First-principles data

Calculations on Tl$_{2}$Mn$_{2}$TiTe$_{6}$ [No. 12] with HSE06 yield a computed band gap of 0.0 eV.
With r2SCAN+D3(BJ)-ATM, we obtain for LiCaBO$_{3}$ [No. 2] a computed band gap of 5.4 eV.
With HSE06, we obtain for La$_{2}$MgGeO$_{6}$ [No. 148] a computed band gap of 6.0 eV.
Calculations on ordered In$_{0.5}$Al$_{0.5}$P$_{0.5}$Sb$_{0.5}$ [No. 26] with r2SCANh yield a computed band gap of 1.3 eV.
Calculations on Fe7Si4O16 [P21/c] with HSE06 yield a computed band gap of 1.8 eV.
Calculations on ScYIr$_{4}$ [No. 216] with r2SCAN+SOC yield a computed band gap of 0.0 eV.
With LDA, we obtain for TiGaAl [No. 187] a computed band gap of 0.0 eV.
Calculations on CsBiGeI$_{6}$ [No. 149] with HSE06 yield a computed band gap of 3.1 eV.